Computed values

## Fe3NiS6 (R-3, No. 148)
PET-OMat-S (machine-learned potential) results
cell volume (hexagonal axes): 452.1 Å³
number of formula units Z: 3

## Sr4ZnGa3 (Imm2, No. 44)
r²SCAN results
cell volume: 497.9 Å³
number of formula units Z: 2

## Hf5Si3B (P63/mcm, No. 193)
r²SCAN results
cell volume: 300.6 Å³
number of atoms in the cell: 18

## SbAs (antimony arsenide) (R3m, No. 160)
r2SCANh results
cell volume (hexagonal axes): 160.0 Å³
number of atoms in the cell: 6

## NbW4 (R-3m, No. 166)
PBEsol results
cell volume (hexagonal axes): 238.4 Å³
number of formula units Z: 3
volume per atom: 15.89 Å³

## Sr4GaSi3 (Pmm2, No. 25)
PBEsol results
cell volume (Z = 1): 221.3 Å³

## Si6Sn5Ge (Cm, No. 8)
PBEsol results
cell volume (24 atoms): 619.7 Å³

## Nb3Si2 (P4/mbm)
PET-MAD-S 1.6 (machine-learned potential) results
cell volume (10 atoms): 159.3 Å³